{"formula": "Ti2ZrMoSeS7", "sg": "#8", "xc": "r2SCAN+rVV10", "remark": "another spin order may be lower", "net magnetic moment [μB/formula unit]": 2.00}
{"formula": "Fe3Au2", "sg": "I4/mmm", "xc": "r2SCAN meta-GGA", "total magnetic moment [μB/formula unit]": 8.8}
{"formula": "K2MnCrS4", "sg": "#82", "xc": "DFT (PBE)", "net magnetic moment [μB/formula unit]": 0.00}
{"formula": "mottramite (PbCuVO4(OH))", "xc": "r2SCAN+U", "net magnetic moment [μB/formula unit]": 0.00}
{"formula": "MnAl2O4 spinel", "sg": "#227", "xc": "r2SCAN+U", "remark": "in its own antiferromagnetic order", "net magnetic moment per f.u. [μ_B]": 0.00}
{"formula": "Co2CrAl", "sg": "#123", "xc": "r2SCAN meta-GGA", "magnetic moment [μB/formula unit]": 3.19}
{"formula": "MnCo2Pt9", "sg": "#123", "xc": "HSE06 hybrid DFT", "net moment [μB/formula unit]": 11.68}
{"formula": "MnTi2O6", "sg": "#58", "xc": "r2SCAN+U", "magnetic moment [μB per formula unit]": 0.00}
{"formula": "ZrFe3Ge2", "sg": "#191", "xc": "r2SCAN meta-GGA", "total moment μ_tot [μB per formula unit]": 0.00}
{"formula": "beta-NaFeO2", "xc": "optB88-vdW", "remark": "in its own antiferromagnetic order", "magnetic moment per formula unit [μB]": 0.00}
{"formula": "Ni5Be4P", "sg": "#166", "xc": "r2SCAN meta-GGA", "total moment μ_tot [μB per formula unit]": 0.00}
{"formula": "Ti5NiN", "sg": "#63", "xc": "r2SCAN meta-GGA", "magnetic moment [μB per formula unit]": 0.00}
{"formula": "CaMg7O8", "sg": "Fm-3m", "xc": "DFT (PBEsol)", "total magnetic moment per formula unit [μB]": 0.00}
{"formula": "Sn2V2SSe7", "sg": "#156", "xc": "HSE06+D3(BJ)", "remark": "another spin order may be lower", "magnetic moment [μB per formula unit]": 2.69}
{"formula": "YSn", "sg": "#63", "xc": "r2SCAN meta-GGA", "magnetic moment [μB per formula unit]": 0.00}
{"formula": "MnPd2Au2", "sg": "C2/m", "xc": "r2SCAN meta-GGA", "magnetic moment per formula unit [μB]": 0.00}
{"formula": "Fe2AsP", "sg": "P21/c", "xc": "r2SCAN meta-GGA", "magnetic moment per formula unit [μB]": 0.00}
{"formula": "YGe3N3", "sg": "#162", "xc": "r2SCAN meta-GGA", "total magnetic moment [μB per formula unit]": 0.00}
{"formula": "Sr2CoMoO6", "sg": "#14", "xc": "r2SCAN+U", "net magnetic moment per f.u. [μ_B]": 0.00}
{"formula": "LiYB2C6", "sg": "#187", "xc": "r2SCAN meta-GGA", "net magnetic moment [μB/formula unit]": 0.00}
{"formula": "PdVF5", "sg": "P42/mnm", "xc": "r2SCAN+U", "total spin moment [μB/formula unit]": 0.00}
{"formula": "Mg5O4(OH)2", "sg": "#164", "xc": "r2SCAN+rVV10", "total spin moment [μB/formula unit]": 0.00}
{"formula": "NbBr2F2", "sg": "#65", "xc": "rev-vdW-DF2", "total magnetic moment per formula unit [μB]": 0.00}
{"formula": "LaNiSi2", "sg": "#63", "xc": "r2SCAN meta-GGA", "net magnetic moment [μB/formula unit]": 0.00}
{"formula": "Sr8GaAl2", "sg": "#12", "xc": "r2SCAN meta-GGA", "total magnetic moment per formula unit [μB]": 0.98}
{"formula": "RbAgCoO2", "sg": "#66", "xc": "r2SCAN meta-GGA", "total magnetic moment [μB/formula unit]": 0.00}
{"formula": "KZr3Te6", "sg": "#148", "xc": "r2SCAN meta-GGA", "total spin moment per formula unit [μB]": 0.00}
{"formula": "NaYSi2O4(OH)4", "sg": "#1", "xc": "HSE06 hybrid DFT", "magnetic moment [μB/formula unit]": 0.00}
{"formula": "CrNbN2", "sg": "R-3m", "xc": "DFT-LDA", "remark": "another spin order may be lower", "net magnetic moment [μB per formula unit]": 1.76}
{"formula": "LiBi2SbO6", "sg": "R3", "xc": "DFT (PBEsol)", "magnetic moment [μB/formula unit]": 0.00}
{"formula": "RbGdTe2O8", "sg": "#15", "xc": "r2SCAN meta-GGA", "total spin moment [μB/formula unit]": 0.00}
{"formula": "Cu3VO4", "sg": "#31", "xc": "r2SCAN meta-GGA", "total moment μ_tot [μB per formula unit]": 0.00}